Simulation summary

[r2SCAN+rVV10] monoclinic K3LiPu2Se6 (potassium lithium plutonium selenide) [No. 12]: E_coh per atom = 3.90 eV atom⁻¹, ρ = 5.26 g cm⁻³, formation energy per atom including spin-orbit coupling = -1.594 eV atom⁻¹
[r2SCAN+rVV10] Tl2TeSe4 [C2/m]: E_coh per atom = 2.80 eV atom⁻¹, ρ = 6.94 g cm⁻³, formation energy per atom including spin-orbit coupling = -0.183 eV atom⁻¹
[DFT (r2SCAN)] monoclinic intermetallic Ba3SrZn [No. 11]: E_coh per atom = 1.94 eV atom⁻¹, ρ = 3.61 g cm⁻³
[DFT (r2SCAN)] monoclinic Li3Ce2YSe6 (lithium cerium yttrium selenide) [No. 12]: E_coh per atom = 4.60 eV atom⁻¹, ρ = 4.83 g cm⁻³
[AFQMC] rhombohedral ordered ZnS0.5Se0.5 [No. 160]: E_coh per atom = 3.049 eV atom⁻¹
[AFQMC] rhombohedral TlHF2 [No. 166]: E_coh per atom = 3.380 eV atom⁻¹
[r2SCAN+rVV10] Cs2Na2USe4 [C2/m]: E_coh per atom = 3.75 eV atom⁻¹, ρ = 5.02 g cm⁻³, formation energy per atom including spin-orbit coupling = -1.459 eV atom⁻¹
[DFT (r2SCAN)] cubic K2NaMnH6 (potassium sodium manganese hydride) [No. 225]: E_coh per atom = 2.23 eV atom⁻¹
[DFT (r2SCAN)] orthorhombic Fe2PdO (iron palladium oxide) [No. 46]: E_coh per atom = 4.53 eV atom⁻¹, ρ = 7.54 g cm⁻³
[r2SCAN+rVV10] trigonal CeHICl [No. 164]: E_coh per atom = 4.10 eV atom⁻¹, ρ = 4.96 g cm⁻³, formation energy per atom including spin-orbit coupling = -1.700 eV atom⁻¹
[DFT (r2SCAN)] monoclinic Eu5O4(SeO3)2Cl3 [No. 12]: E_coh per atom = 4.83 eV atom⁻¹, ρ = 5.80 g cm⁻³
[AFQMC] orthorhombic AgHS [No. 39]: E_coh per atom = 2.863 eV atom⁻¹
[DFT (r2SCAN)] monoclinic intermetallic BaSr4Au2 [No. 11]: E_coh per atom = 2.74 eV atom⁻¹, ρ = 5.06 g cm⁻³, formation energy per atom including spin-orbit coupling = -0.455 eV atom⁻¹
[r2SCAN+rVV10] orthorhombic NaAgUSe3 (sodium silver uranium selenide) [No. 63]: E_coh per atom = 4.22 eV atom⁻¹, ρ = 6.65 g cm⁻³
[AFQMC] zinc blende boron phosphide [No. 216]: E_coh per atom = 5.264 eV atom⁻¹ [measured: cohesive energy = 984 kJ/mol (heats of formation)]
[DFT (r2SCAN)] tetragonal intermetallic Ba5Ag2Sn [No. 140]: E_coh per atom = 2.79 eV atom⁻¹, ρ = 5.15 g cm⁻³
[DFT (r2SCAN)] monoclinic YCo3O6 (yttrium cobalt oxide) [No. 12]: E_coh per atom = 5.50 eV atom⁻¹, ρ = 5.60 g cm⁻³
[r2SCAN+rVV10] tetragonal Cs9AlO4 (cesium aluminum oxide) [No. 140]: E_coh per atom = 2.96 eV atom⁻¹, ρ = 2.89 g cm⁻³
[DFT (r2SCAN)] rhombohedral intermetallic La8Y6Mg [No. 148]: E_coh per atom = 3.82 eV atom⁻¹, ρ = 5.26 g cm⁻³
[r2SCAN+rVV10] orthorhombic La6GeP4 [No. 63]: E_coh per atom = 5.50 eV atom⁻¹, ρ = 5.33 g cm⁻³